r2SCAN+D3(BJ) gives rhombohedral LaZnPTe in #166 a unit cell volume (hexagonal axes) of 661.4 Å³ and a number of formula units Z of 6.